Calculated properties

Task: estimate the r²SCAN result for SnVRh₂ in I4/mmm.
Answer: net magnetic moment μ 0.5 μB per atom

Q: What does r²SCAN give for SnMgPr in Pnma (remark: 4f moments left out)?
A: The net magnetic moment μ is 0.2 μB per atom.

Task: estimate the r²SCAN result for Mn₈Nb₃Ta in P1.
Answer: net magnetic moment μ 0.0 μB per atom

Task: estimate the r²SCAN result for Ni₄MnDy in F4̄3m (remark: 4f moments left out).
Answer: net magnetic moment μ 0.9 μB per atom

Q: What does r²SCAN give for CdIn3Sn2 in P4/mmm?
A: The net magnetic moment μ is 0.0 μB per atom.

Q: What does r²SCAN give for Zr₄PaS₈ in R3̄m?
A: The net magnetic moment μ is 0.1 μB per atom.

Task: estimate the r2SCAN+U result for Fe₁₁Ba₂Ge₂O₂₂ in P3̄m1.
Answer: net magnetic moment μ 0.4 μB per atom

Q: What does GGA-PBEsol give for Eu2O2Se in P-3m1 (on the lattice of Eu2O2S)?
A: The net magnetic moment μ is 2.4 μB per atom.